Calculated properties

Compound, Symmetry, System, Method, Remark, Result
tetragonal At1 F1 Ra1, "P4/nmm, no. 129", -, r2SCAN+rVV10, -, average QTAIM atomic volume of Ra 29.5 Å3; average QTAIM atomic volume of At 51.4 Å3; average QTAIM atomic volume of F 15.3 Å3
orthorhombic Gd3 Mo1 O7, "P212121, no. 19", -, r2SCAN+U, -, E(VB) − E(VB−1) in the spin channel of the valence-band maximum 0.00 eV
monoclinic Br6 Pb1 Zr1, "C2/m, no. 12", -, r2SCAN+rVV10, -, convex hull distance ΔE_hull 33 meV/atom; E_coh 3.60 eV/atom; crystal density 4.84 g cm⁻³; formation energy per atom including spin-orbit coupling -1.314 eV/atom
orthorhombic O4 Sr1 Y2, "Cmcm, no. 63", "V_Sr defect, growth conditions most conducive to defect formation", r2SCAN with HSE06 band edges, further charges may be stable, formation energy at the VBM for charge state +2 2.90 eV; formation energy at the VBM for charge state +1 2.81 eV; formation energy at the VBM for charge state 0 3.81 eV; formation energy at the VBM for charge state -1 4.70 eV; formation energy at the VBM for charge state -2 6.21 eV
trigonal Hf1 Mo4 Nb7, "P-3m1, no. 164", -, r2SCAN, -, r2SCAN electron-phonon resistivity at 300 K in the lowest-resistivity direction 22.49 μΩ cm; maximum-to-minimum directional resistivity ratio from the r²SCAN functional 1.13; r2SCAN electron-phonon resistivity at 77 K in the Ziman approximation 3.52 μΩ cm; r2SCAN phonon-limited TCR at 300 K 0.363 % per K; Drude relaxation time at 300 K (r2SCAN) 5.6 fs; r2SCAN plasma frequency 6.13 eV
BePo, P63mc, -, r2SCAN+rVV10 shifted to the HSE06 gap, -, refractive index in the long-wavelength limit 2.84; clamped-ion dielectric permittivity ε(∞) 8.07; RI at 589 nm 3.09; long-wavelength Δn 0.034; birefringence value (Δn) at λ = 589 nm 0.048; energy at which direct absorption first reaches 1 per micrometre 2.63 eV
cubic HgF2 (111) deposited on trigonal SnSe2 (0001), -, -, r2SCAN+rVV10 with HSE06 band edges, -, valence band offset (HgF2 relative to SnSe2) -1.64 eV; conduction band offset (HgF2 relative to SnSe2) -0.426 eV
Ti-terminated PbTiO3 (100) (tetragonal perovskite structure) covered by Ag (111), -, -, r2SCAN+rVV10, this method failed a lab check: a work of adhesion's change between two substrates, "separation work 0.81 J m⁻²; min(W_sep, 2γ_metal) 0.81 J m⁻²; θc 110 deg"
tetragonal F1 Nb4 O5 Rb1, "P4/mmm, no. 123", -, r2SCAN, -, net magnetization 0.00 μ_B/atom
Tl2MnSnS4, I-42m, -, PBEsol+DMFT, -, largest long-lived d-shell local moment in the paramagnetic state 4.774 μ_B; largest unscreened (instantaneous) d-shell local moment 4.798 μ_B
rhombohedral BiI3, R-3, at 300 K, r2SCAN+rVV10, -, phonon frequency below which 50% of the heat is carried 19 cm^-1; phonon frequency below which 90% of the heat is carried 50 cm^-1
NaCrSeS, R3m, at 300 K, r2SCAN, -, κph ∥ a 8.6 W/mK; LTC along the b-axis 8.6 W/mK; c-axis phonon thermal conductivity kph 2.5 W/mK